Computed values

Q: What does DD-RSH-CAM give for a missing S atom (v_S) in Cd₄Te₂SeS in I-42m (remark: further charges may be stable)?
A: The (+2/0) transition level above the valence band is 1.20 eV and the (+2/0) transition level below the conduction band is 0.56 eV.

Q: What does DD-RSH-CAM give for Zr at the Sc position (Zr_Sc) in KScO₂ in R-3m (remark: further charges may be stable)?
A: The (+1/0) donor level above the valence band is 6.27 eV and the (+1/0) donor level below the conduction band is 0.87 eV.

Q: What does HSE give for a P antisite on the Ga site (P_Ga) in Ga₅P₃Se₃ in Pmm2 (site 1a at 0 0 0)?
A: The (+2/+1) double donor level above the valence band is 0.42 eV, the (+2/+1) double donor level below the conduction band is 1.17 eV, the (+1/0) donor level above the valence band is 0.44 eV, the (+1/0) donor level below the conduction band is 1.15 eV, the (0/-1) acceptor level above the valence band is 1.31 eV and the (0/-1) acceptor level below the conduction band is 0.28 eV.

Task: estimate the r2SCAN with HSE06 band edges result for Pr at the Ca position (Pr_Ca) in grossular (Ca₃Al₂Si₃O₁₂) (remark: 4f levels left out).
Answer: (+1/0) donor level above the valence band 5.80 eV, (+1/0) donor level below the conduction band 1.26 eV, (0/-1) acceptor level above the valence band 6.98 eV and (0/-1) acceptor level below the conduction band 0.09 eV